DFT results

formula & space group & theory & volume of the conventional unit cell (hexagonal axes, 24 atoms) [Å³] & volume per atom [Å³] \\
\hline
GaAl3PAs3 & #160 & DFT (PBEsol) & 531.9 & 22.16 \\